{"formula": "SnTe5Y5", "sg": "#12", "case": "F in an interstitial position (F_i)", "xc": "r²SCAN+rVV10", "interstitial fluorine binding energy [eV]": 3.94, "relaxation volume of one F interstitial [Å^3]": 12.0, "F-induced change in net cell magnetic moment (one atom added) [μ_B]": 0.00}